{"formula": "ordered Mg0.8Cd0.2S", "sg": "I-4m2, #119", "xc": "DFT (PBEsol)", "directionally averaged long-wavelength refractive index": 2.114, "optical birefringence (extraordinary minus ordinary)": -0.012}